Calculated properties

When orthorhombic Y₄Ni₃Zn (space group Pmm2, orthorhombic) is calculated with first-order quasi-harmonic phonons in HSE06 (with r²SCAN's k-mesh correction), the HSE06 equilibrium volume at 300 K with phonon contributions is 21.18 Å^3/atom and the fraction of the positive contribution to thermal expansion canceled by modes with negative Grüneisen parameters at 300 K (HSE06) is 0.00 %.